With r2SCAN+rVV10, we obtain for C$_{16}$H$_{20}$N$_2$OS (P$\bar{1}$) a conduction-band density-of-states effective mass of 6.6 m_e, a N$_c$ at 300 K of 4.3e+20 cm^-3, an energy distance from the lowest conduction band to the next of 0.23 eV, a m$_h$ of 23 m_e, a DOS effective mass m*$_{DOS}$ (holes) of 8.4 m_e and a valence band effective density of states N$_v$ at 300 K of 6.1e+20 cm^-3.
With r2SCAN + SOC, we obtain for hole carriers in Cd$_2$TeSe (P3m1) (remark: The undoped crystal's own electrons and holes change the coefficient by 10 μV/K or more up to 10¹⁸ per cm³ at 600 K and up to 10¹⁹ at 900 K, and the second set's often at heavier doping and lower temperature too. Those values, of which some even have their sign reversed, hang on the gap, and on giving electrons and holes the same relaxation time. r2SCAN usually makes a gap too narrow. HSE06 gives these bands a gap of 0.78 eV) a thermoelectric power at 900 K and a carrier density of 1e+18 cm⁻³ of -67 μV/K, a thermoelectric power at 900 K and a carrier density of 1e+19 cm⁻³ of 336 μV/K, a thermoelectric power at 900 K and a carrier density of 1e+20 cm⁻³ of 203 μV/K and a thermoelectric power at 900 K and a carrier density of 1e+21 cm⁻³ of 80 μV/K.